DFT results

* rhombohedral CuGeO3 (space group R-3): DFT-r2SCAN avg. on-site spring constant k of Cu 247 N/m, avg. on-site spring constant k of Ge 578 N/m, avg. on-site spring constant k of O 281 N/m
* monoclinic Ba3LaS4 (space group P2/c): r2SCAN+rVV10 avg. on-site spring constant k of Ba 78 N/m, avg. on-site spring constant k of La 92 N/m, avg. on-site spring constant k of S 74 N/m
* monoclinic YScO2Se (space group P2_1/m): DFT-r2SCAN avg. on-site spring constant k of Y 212 N/m, avg. on-site spring constant k of Sc 227 N/m, avg. on-site spring constant k of O 200 N/m, avg. on-site spring constant k of Se 86 N/m
* orthorhombic TiCu2 (space group Cmcm): DFT-r2SCAN avg. on-site spring constant k of Ti 149 N/m, avg. on-site spring constant k of Cu 109 N/m
* tetragonal Hf3Si2 (space group P4/mbm): DFT-r2SCAN avg. on-site spring constant k of Hf 187 N/m, avg. on-site spring constant k of Si 180 N/m
* monoclinic MgGaAlTe2Se2 (space group C2): r2SCAN+rVV10 avg. on-site spring constant k of Mg 83 N/m, avg. on-site spring constant k of Ga 141 N/m, avg. on-site spring constant k of Al 157 N/m, avg. on-site spring constant k of Te 116 N/m, avg. on-site spring constant k of Se 120 N/m
* monoclinic BaSnO2 (space group P2_1/c): DFT-r2SCAN avg. on-site spring constant k of Ba 77 N/m, avg. on-site spring constant k of Sn 243 N/m, avg. on-site spring constant k of O 123 N/m
* post-spinel Mn3O4: r2SCAN+U avg. on-site spring constant k of Mn 239 N/m, avg. on-site spring constant k of O 181 N/m
* monoclinic Ga3AsSe3 (space group Cm): r2SCAN+rVV10 avg. on-site spring constant k of Ga 157 N/m, avg. on-site spring constant k of As 191 N/m, avg. on-site spring constant k of Se 129 N/m
* hexagonal Ca5V3O13 (space group P6_3/m): DFT-r2SCAN avg. on-site spring constant k of Ca 115 N/m, avg. on-site spring constant k of V 840 N/m, avg. on-site spring constant k of O 226 N/m
* orthorhombic Cs2Zn3O4 (space group Ibam): DFT-r2SCAN avg. on-site spring constant k of Cs 52 N/m, avg. on-site spring constant k of Zn 171 N/m, avg. on-site spring constant k of O 143 N/m
* monoclinic BaTi3(BO3)4 (space group C2): r2SCAN+U avg. on-site spring constant k of Ba 154 N/m, avg. on-site spring constant k of Ti 294 N/m, avg. on-site spring constant k of B 587 N/m, avg. on-site spring constant k of O 317 N/m
* Fe3F8·2H2O (space group P-1): r2SCAN+U avg. on-site spring constant k of Fe 283 N/m, avg. on-site spring constant k of O 597 N/m, avg. on-site spring constant k of H 280 N/m, avg. on-site spring constant k of F 118 N/m
* La4Zr3O12 (space group P-1): DFT-r2SCAN avg. on-site spring constant k of La 212 N/m, avg. on-site spring constant k of Zr 325 N/m, avg. on-site spring constant k of O 158 N/m
* rhombohedral MgCoFe4O8 (space group R3m): r2SCAN+U avg. on-site spring constant k of Mg 190 N/m, avg. on-site spring constant k of Co 198 N/m, avg. on-site spring constant k of Fe 258 N/m, avg. on-site spring constant k of O 201 N/m
* orthorhombic-I HfO2 (space group Pbca): DFT-r2SCAN avg. on-site spring constant k of Hf 363 N/m, avg. on-site spring constant k of O 230 N/m
* tetragonal BaGd2Sc2O7 (space group P4_2/mnm): DFT-r2SCAN avg. on-site spring constant k of Ba 105 N/m, avg. on-site spring constant k of Gd 211 N/m, avg. on-site spring constant k of Sc 285 N/m, avg. on-site spring constant k of O 156 N/m
* double perovskite Sr2NiMoO6 (space group I4/m): r2SCAN+U avg. on-site spring constant k of Sr 98 N/m, avg. on-site spring constant k of Ni 196 N/m, avg. on-site spring constant k of Mo 580 N/m, avg. on-site spring constant k of O 197 N/m
* LiCl·H2O (space group Cmcm): DFT-r2SCAN avg. on-site spring constant k of Li 41 N/m, avg. on-site spring constant k of O 563 N/m, avg. on-site spring constant k of H 266 N/m, avg. on-site spring constant k of Cl 46 N/m
* monoclinic CsHgAsS3 (space group P2_1/c): r2SCAN+rVV10 avg. on-site spring constant k of Cs 23 N/m, avg. on-site spring constant k of Hg 80 N/m, avg. on-site spring constant k of As 202 N/m, avg. on-site spring constant k of S 111 N/m
* monoclinic C4H4CoN2O6V2 (space group C2/c): r2SCAN+rVV10 avg. on-site spring constant k of Co 182 N/m, avg. on-site spring constant k of V 680 N/m, avg. on-site spring constant k of C 827 N/m, avg. on-site spring constant k of O 253 N/m, avg. on-site spring constant k of N 629 N/m, avg. on-site spring constant k of H 233 N/m
* orthorhombic TlVO3 (space group Pbcm): DFT-r2SCAN avg. on-site spring constant k of Tl 27 N/m, avg. on-site spring constant k of V 763 N/m, avg. on-site spring constant k of O 237 N/m
* monoclinic KYP4O12 (space group C2/c): DFT-r2SCAN avg. on-site spring constant k of K 32 N/m, avg. on-site spring constant k of Y 214 N/m, avg. on-site spring constant k of P 1038 N/m, avg. on-site spring constant k of O 390 N/m
* HoRe2 (space group P63/mmc): DFT-r2SCAN avg. on-site spring constant k of Ho 159 N/m, avg. on-site spring constant k of Re 198 N/m